With r2SCAN with spin–orbit coupling, we obtain for hole transport in RbZn(HSeO$_{3}$)$_{2}$Br (P2/c, monoclinic) a highest power factor normalised by the relaxation time at 300 K of 8.0 ×10¹⁰ W/(m K² s), a highest power factor normalised by the relaxation time at 600 K of 9.5 ×10¹⁰ W/(m K² s) and a highest power factor normalised by the relaxation time at 900 K of 9.0 ×10¹⁰ W/(m K² s).